crystal	symmetry	functional	computed electronic band gap [eV]
CsTaS<sub>3</sub>	No. 194	HSE06	0.00
NaNi<sub>2</sub>As<sub>2</sub>	No. 139	r2SCAN	0.00
cadmium pyrovanadate	No. 227	HSE06	2.40
KV<sub>2</sub>O<sub>4</sub>	No. 12	r2SCAN	0.00